ScNi2Rh in P4/mmm by r2SCAN -> rigidity modulus 74.7 GPa, elastic modulus 195 GPa, Poisson ratio 0.31, ρ 8.27 g/cm3, bulk modulus of elasticity 168 GPa, universal elastic anisotropy index 0.97
LaMg$_2$Pd in Cmcm, No. 63 by r2SCAN -> rigidity modulus 24.9 GPa, elastic modulus 65.1 GPa, Poisson ratio 0.31, ρ 5.13 g/cm3, bulk modulus of elasticity 56.0 GPa, universal elastic anisotropy index 1.2
TiFe$_6$Ge in P4/mmm, No. 123 by r2SCAN -> rigidity modulus 57.1 GPa, elastic modulus 152 GPa, Poisson ratio 0.33, ρ 7.67 g/cm3, bulk modulus of elasticity 144 GPa, universal elastic anisotropy index 2.8
Ba$_2$SrWO$_6$ in C2/m, No. 12 by r2SCAN -> rigidity modulus 38 GPa, elastic modulus 102 GPa
Bi2Sb2S3 in R-3m by r2SCAN+rVV10 -> rigidity modulus 20 GPa, elastic modulus 52 GPa
K3BaCu7S6 in C2/m by r2SCAN -> rigidity modulus 21.9 GPa, elastic modulus 55.8 GPa, Poisson ratio 0.27, ρ 4.08 g/cm3, bulk modulus of elasticity 40.5 GPa, universal elastic anisotropy index 0.54
hexagonal LuFeO$_3$ in P6$_3$cm, No. 185 by r2SCAN+U -> rigidity modulus 80.1 GPa, elastic modulus 209 GPa, Poisson ratio 0.31, ρ 7.69 g/cm3, bulk modulus of elasticity 178 GPa, universal elastic anisotropy index 0.20 [experiment: LuFeO3 (Pnma): density = 8.46 g/cm³ (single crystal, X-ray density, X-ray diffraction)]
alpha-tin by r2SCAN+rVV10 -> rigidity modulus 25 GPa, elastic modulus 64 GPa [experiment: Sn (I41/amd): Young's modulus = 45 GPa (293 K); Sn (tetragonal, I41/amd): shear modulus = 18.4 GPa]
Co$_4$MnS$_8$ in C2/m, No. 12 by r2SCAN -> rigidity modulus 44.9 GPa, elastic modulus 111 GPa, Poisson ratio 0.24, ρ 4.48 g/cm3, bulk modulus of elasticity 59.9 GPa, universal elastic anisotropy index 1.3
Zr$_4$NiGe in I422, No. 97 by r2SCAN -> rigidity modulus 34.2 GPa, elastic modulus 93.8 GPa, Poisson ratio 0.37, ρ 7.13 g/cm3, bulk modulus of elasticity 120 GPa, universal elastic anisotropy index 1.2
ZrTi$_2$Rh$_3$ in P4/mmm, No. 123 by r2SCAN -> rigidity modulus 56.3 GPa, elastic modulus 154 GPa, Poisson ratio 0.36, ρ 8.75 g/cm3, bulk modulus of elasticity 187 GPa
Ga$_7$BN$_8$ in Cm, No. 8 by r2SCAN -> rigidity modulus 123 GPa, elastic modulus 309 GPa, Poisson ratio 0.25, ρ 5.98 g/cm3, bulk modulus of elasticity 209 GPa, universal elastic anisotropy index 0.15